DFT (r2SCAN) predicts that the Y-Mg-Cu compound YMg6Cu6 [Immm] has an electronic density of states at the Fermi level N(EF) of 0.43 per eV per atom.

DFT (r2SCAN) predicts that ZrTiAs2 [P-6m2] has an electronic density of states at the Fermi level N(EF) of 0.41 per eV per atom.